r²SCAN+rVV10 with HSE06 band edges gives Pnma SrHfO3 (010) covered by Fd-3m MgRh2O4 (100) a VBO (MgRh2O4 − SrHfO3) of -0.03 eV and a CBO (MgRh2O4 − SrHfO3) of -2.66 eV. r²SCAN gives La2Ni2Rh (Immm) a theoretical density of 8.46 g cm⁻³, a decomposition energy ΔEd (compound minus competing phases) of 51 meV/atom, an E_coh of 4.96 eV atom⁻¹ and a density of states at the Fermi level of 0.85 per eV per atom. r²SCAN with HSE06 band edges predicts that Ba vacancy in Ba3CdTa2O9 (P-3m1) (site 2d at 1/3 2/3 0.34) (remark: further charges may be stable) has an emission FWHM at room temperature for electron capture in charge state -1 of 0.72 eV. G0W0 with the Bethe-Salpeter equation (from r²SCAN) gives F6KLiTi (Pnma, no. 62) a calculated optical gap E_opt from G_0W_0 plus the Bethe-Salpeter equation of 5.73 eV, a lowest direct exciton energy (G0W0+BSE) of 5.74 eV and a calculated binding energy of the exciton associated with the optical gap of 3.61 eV.